| formula | space group | system | method | result |
|---|---|---|---|---|
| wurtzite BeS | - | external pressure of 3 GPa | HSEsol | minimum optical phonon frequency ω_min at the Γ point (imaginary modes negative) 161.7 cm⁻¹ |
| monoclinic Cu2Fe2Ge4O13 | P21/m, #11 | (001) surface, terminated by 2 O, with Ge beneath, from the bulk band edges | HSE | surface ionisation energy 9.57 eV |
| RhPt2Zn | Cmmm | - | HSEsol | bulk elastic modulus 261 GPa |
| triclinic Ag6F3S2 | P-1, #2 | - | r²SCAN | cell volume per atom 17.2 Å^3/atom |